YFe$_2$Ga$_3$ in Cmcm
functional: DFT (r2SCAN)
conventional cell volume: 400.1 Å³
number of formula units Z: 4
volume per atom: 16.67 Å³

LiTlMnF6 in P312
functional: r2SCAN+U
conventional cell volume (9 atoms): 113.9 Å³

ZnSiO$_3$ in Ibam
functional: SevenNet-0 (machine-learned potential)
conventional cell volume: 288.9 Å³
number of atoms in the cell: 20

NaRuS2 in P-3m1
functional: revTPSS
conventional cell volume: 71.06 Å³
number of formula units Z: 1